First-principles data

Na3Ca4(PO4)3(TeO3) [P63] / r2SCAN / density: 3.34 g/cm3
non-crystalline silicon aluminum boron oxynitride (Si0.71Al0.16B0.13O1.067N0.525) / r2SCAN+rVV10 (remark: a learned potential made the glass) / density: 2.583 g/cm3 / Young's modulus (Y): 122.105 GPa / mean number of nearest neighbours around a cation: 3.870 / bond length (mean): 1.666 Å / formation energy per atom (E_form): -2.232 eV atom⁻¹
monoclinic LiMg3NiO5 [Cm] / r2SCAN+U / density: 4.09 g/cm3 / energy above the lowest-energy combination of other phases: 27 meV per atom
amorphous Mo60B40 / r2SCAN (remark: a learned potential made the glass) / density: 8.61 g/cm3
monoclinic La2(CN2)3 [C2/c] / r2SCAN / density: 4.27 g/cm3 / energy above the lowest-energy combination of other phases: 22 meV per atom / cohesive energy: 6.30 eV atom⁻¹
non-crystalline Hf0.51Zr0.4Sr0.09O1.91 / r2SCAN+rVV10 (remark: a learned potential made the glass) / density: 7.30 g/cm3
InGa3N4 [Cm] / r2SCAN / density: 6.41 g/cm3 / energy above the lowest-energy combination of other phases: 24 meV per atom / cohesive energy: 4.25 eV atom⁻¹
non-crystalline Si0.73La0.27O1.87 / r2SCAN+rVV10 (remark: a learned potential made the glass) / density: 3.571 g/cm3 / Young's modulus (Y): 68.518 GPa / mean number of nearest neighbours around a cation: 4.746 / bond length (mean): 1.967 Å / formation energy per atom (E_form): -3.199 eV atom⁻¹